Computed values

With r2SCAN+D3(BJ), we obtain for LuPO4 (space group P4/nbm) a unit cell volume of 123.8 Å³ and a number of atoms in the cell of 12. With DFT-r2SCAN, we obtain for NaBO2 (space group P21/c) a conventional cell volume of 205.0 Å³ and a number of formula units Z of 4. With DFT-r2SCAN, we obtain for Li6PO5I (space group F-43m) a volume of the conventional unit cell of 593.8 Å³, a number of atoms in the cell of 52 and a volume per atom of 11.42 Å³. With DFT-r2SCAN, we obtain for Rh2ZnIn (space group P4/mmm) a cell volume (4 atoms) of 59.36 Å³ and a volume per atom of 14.84 Å³. Calculations on NiRu3GeSi3 (space group Pm) with DFT-PBEsol yield a unit cell volume of 106.2 Å³, a number of formula units Z of 1 and a volume per atom of 13.27 Å³. Calculations on Bi5AuSr8 (space group I-4) with r2SCAN+rVV10 yield a unit cell volume (Z = 2) of 1015 Å³ and a volume per atom of 36.26 Å³. Calculations on AuCu3Ni5 (space group Imm2) with MACE-MPA-0 (machine-learned potential) yield a cell volume (18 atoms) of 216.8 Å³. Calculations on PdNi2AuIn2 (space group Cmmm) with DFT-r2SCAN yield a conventional cell volume of 213.0 Å³, a number of formula units Z of 2 and a volume per atom of 17.75 Å³.